First-principles data

DFT-PBEsol gives tetragonal HfZrS4 [#115] a cell volume of 119.0 Å³, a number of formula units Z of 1 and a volume per atom of 19.84 Å³.
r2SCAN+U+rVV10 gives SiO2 [C2/m] a cell volume V of 338.4 Å³ and a number of formula units Z of 8.
DFT-HSE06 gives trigonal CuScSe2 [#156] a cell volume V of 84.96 Å³ and a number of formula units Z of 1.
DFT-PBEsol gives orthorhombic HfZr3Se8 [#47] a unit-cell volume of 270.1 Å³ and a number of formula units Z of 1.
rigid-ion Morse (force field) gives orthorhombic ordered Si0.75Ge0.25O2 [#71] a unit cell volume (24 atoms) of 206.9 Å³ and a volume per atom of 8.620 Å³.
rev-vdW-DF2 predicts that α-zinc dichloride has a cell volume V of 295.2 Å³, a number of formula units Z of 4 and a volume per atom of 24.60 Å³.
DFT-HSE06 predicts that cubic MgCuNiAl [#216] has a cell volume of 213.9 Å³ and a number of atoms in the cell of 16.
MACE-MPA-0 (machine-learned potential) gives rhombohedral FeCo2Ni4 [#160] a volume of the unit cell (hexagonal axes) of 233.2 Å³ and a number of atoms in the cell of 21.
DFT-r2SCAN predicts that Hf2ZnN [Cmcm] has a unit cell volume of 248.5 Å³ and a number of formula units Z of 4.
EAM (force field) predicts that bcc copper has a unit cell volume (2 atoms) of 25.20 Å³.
rev-vdW-DF2 gives hexagonal MoSnS2Te2 [#187] a volume of the unit cell (6 atoms) of 141.8 Å³.
DFT-PBEsol predicts that β-CuCNS [#186] has a cell volume of 133.2 Å³ and a number of formula units Z of 2.